Calculated properties

CsSmGeS$_{4}$ (space group P2$_{1}$2$_{1}$2$_{1}$, orthorhombic) by r2SCAN+rVV10 and r2SCAN → strongest IR peak position 236 1/cm, integrated intensity of the strongest infrared absorption band 294 km/mol, total integrated IR intensity 1818 km/mol, largest ω$_{LO}$ among the polar modes 435 1/cm
LaMgAg4Zn2 (space group R-3m) by r2SCAN meta-GGA → maximum ρλ over the transport axes 19.3 ×10⁻¹⁶ Ω m²
CuAu$_{2}$F$_{8}$ (space group P$\bar{1}$, triclinic) by r2SCAN+U+rVV10 → magnetic moment 0.00 μB/atom
SrCaCu$_{4}$Ge$_{2}$ (space group P$\bar{6}$m2, hexagonal) by r2SCAN meta-GGA → spectral width of the hyperbolic regime 0.09 eV, mean imaginary part of the interband dielectric function from 800 to 2500 nm 16
YScIr (space group P$\bar{6}$2m, hexagonal) by r2SCAN meta-GGA → absorption cross section per unit volume of a small sphere in water from 400 to 700 nm 14 μm²/μm³, absorption cross section per unit volume of a small sphere in water from 700 to 1350 nm 5.8 μm²/μm³
Hf$_{6}$FeZn$_{2}$ (space group P$\bar{6}$2m, hexagonal) by r2SCAN meta-GGA → Fe-site V$_{zz}$ 7.00 ×10²¹ V/m², EFG asymmetry (Fe) 0.01, Zn-site V$_{zz}$ 6.93 ×10²¹ V/m², EFG asymmetry (Zn) 0.03, magnitude of e²qQ/h at the Zn site 20.5 MHz, Zn NQR frequency ν$_{NQR}$ (highest line) 6.13 MHz
Ti$_{5}$Pt$_{4}$NiGe$_{5}$ (space group R3m, rhombohedral) by r2SCAN meta-GGA → cell volume per atom 17.0 Å3/atom
Na$_{2}$RaP$_{2}$ (space group I4/mmm, tetragonal) by r2SCAN+rVV10 → 3p orbital population per P atom (occupied states) 4.5, P 3p-band center vs. VBM (occupied states) -2.22 eV
LuWB$_{4}$ (space group Pbam, orthorhombic), temperature: 600, bands: hse06, carriers: holes, doping: 19 by r2SCAN's bands fitted to HSE06's (with spin-orbit coupling) → band gap used in the calculation (HSE06 with spin-orbit coupling) 0.44 eV
Sc2Sn3TeO12 (space group Cmmm) by r2SCAN meta-GGA → magnetic moment 0.00 μB/atom
tetragonal Cu$_{2}$CdSiTe$_{4}$(110)/cubic BaSnO$_{3}$(110) interface, lattice match 3 by r2SCAN+rVV10 → work of separation 0.917 J/m², shortest interatomic distance across the interface 1.88 Å, interface dipole (ID) 0.458 eV
Sr2TaVO6 (space group I4/m) by r2SCAN meta-GGA → maximum local magnetic moment 1.43 μ_B, J$_{s}$ 0.00 T, energy of the lowest non-ferromagnetic order relative to the ferromagnetic state -41 meV per magnetic atom